{"compound": "tetragonal CrWO6", "space_group": "P4/nmm", "system": "at 10 GPa", "method": "PBEsol", "D(E) averaged from about 0.4 eV below to about 0.4 eV above E_F [states/eV per atom]": 0.145}
{"compound": "rhombohedral TaTiC", "space_group": "R3m", "method": "r2SCAN", "D(E) averaged from about 0.4 eV below to about 0.4 eV above E_F [states/eV per atom]": 0.603}
{"compound": "Ba2MgAl7", "space_group": "P-4m2", "method": "r2SCAN+SOC", "D(E) averaged from about 0.4 eV below to about 0.4 eV above E_F [states/eV per atom]": 0.271}
{"compound": "trigonal AlMoFe", "space_group": "P-3m1", "method": "WC", "remark": "not the ground state", "D(E) averaged from about 0.4 eV below to about 0.4 eV above E_F [states/eV per atom]": 0.742, "spin polarization near the Fermi level [%]": 21.03, "highest spin magnetic moment among all atomic sites [Bohr magnetons]": 1.705}
{"compound": "orthorhombic Ba2Br5", "space_group": "Ibam", "system": "-1.5% biaxial strain in the (001) plane", "method": "rev-vdW-DF2", "remark": "doubtful", "D(E) averaged from about 0.4 eV below to about 0.4 eV above E_F [states/eV per atom]": 0.281}
{"compound": "linzhiite (iron disilicide)", "system": "Ta_Fe, 1 in 8", "method": "HSE06", "D(E) averaged from about 0.4 eV below to about 0.4 eV above E_F [states/eV per atom]": 0.178}
{"compound": "orthorhombic In3Cu6Nb2Ta", "space_group": "Cmmm", "method": "HSE06", "D(E) averaged from about 0.4 eV below to about 0.4 eV above E_F [states/eV per atom]": 0.366}
{"compound": "Pd2AgSn", "space_group": "Fm-3m", "system": "Ni substituting for Pd, 25% Ni", "method": "LAK", "D(E) averaged from about 0.4 eV below to about 0.4 eV above E_F [states/eV per atom]": 0.467}
{"compound": "Ni6CoSi7", "space_group": "P4/mmm", "system": "-1% biaxial strain in the (100) plane", "method": "PBEsol", "D(E) averaged from about 0.4 eV below to about 0.4 eV above E_F [states/eV per atom]": 0.375, "strain energy [meV/atom]": 0.910, "mean in-plane normal stress in the tension-positive convention [GPa]": -0.826}
{"compound": "KBaMo6Te6", "space_group": "P-6", "method": "PBEsol", "remark": "doubtful", "D(E) averaged from about 0.4 eV below to about 0.4 eV above E_F [states/eV per atom]": 0.340}
{"compound": "cubic ordered Sr0.5Ca0.5Ga2", "space_group": "F-43m", "system": "Na_Sr, 25% Na", "method": "r2SCAN", "D(E) averaged from about 0.4 eV below to about 0.4 eV above E_F [states/eV per atom]": 0.421}
{"compound": "tetragonal Rh4La2MgSi3", "space_group": "P-4m2", "method": "vdW-DF", "D(E) averaged from about 0.4 eV below to about 0.4 eV above E_F [states/eV per atom]": 0.604}
{"compound": "orthorhombic Ru2HgP", "space_group": "Cmcm", "method": "LDA", "D(E) averaged from about 0.4 eV below to about 0.4 eV above E_F [states/eV per atom]": 0.714}
{"compound": "tetragonal Co8WTiTa2", "space_group": "P-4m2", "method": "LDA", "D(E) averaged from about 0.4 eV below to about 0.4 eV above E_F [states/eV per atom]": 1.582, "spin polarization near the Fermi level [%]": -8.73, "highest spin magnetic moment among all atomic sites [Bohr magnetons]": 0.334}
{"compound": "Ir2CuZn5", "space_group": "I4/mmm", "system": "Ag substituting for Zn (next to 2 Cu, 4 Ir and 6 Zn), 1 in 20", "method": "vdW-DF-C09", "D(E) averaged from about 0.4 eV below to about 0.4 eV above E_F [states/eV per atom]": 0.329}
{"compound": "orthorhombic Ge3NbO8", "space_group": "Cmmm", "system": "on the lattice of Hf3NbO8", "method": "WC", "D(E) averaged from about 0.4 eV below to about 0.4 eV above E_F [states/eV per atom]": 0.165}